First-principles data

* BeAl2Se4 in I-4: r²SCAN+rVV10 conventional cell volume (Z = 2) 309.3 Å³